{"compound": "InHf3F15", "space_group": "R-3c", "method": "r2SCAN", "bulk modulus [GPa]": 105}
{"compound": "monoclinic LaScO3", "space_group": "No. 15", "method": "r2SCAN", "bulk modulus [GPa]": 158}
{"compound": "orthorhombic Al5Pt2La", "space_group": "No. 71", "method": "r2SCAN", "bulk modulus [GPa]": 108}
{"compound": "rhombohedral AlZn2Au4Mg", "space_group": "No. 166", "method": "r2SCAN", "bulk modulus [GPa]": 119}
{"compound": "orthorhombic InGa5NPBi4", "space_group": "No. 25", "method": "PBEsol", "bulk modulus [GPa]": 53}
{"compound": "cubic RhCoTiMg", "space_group": "No. 216", "method": "r2SCAN", "bulk modulus [GPa]": 140}
{"compound": "Li2PbGeS4", "space_group": "I-42m", "method": "r2SCAN", "bulk modulus [GPa]": 41}
{"compound": "orthorhombic Al10Ru2Ca", "space_group": "No. 63", "method": "r2SCAN", "bulk modulus [GPa]": 115}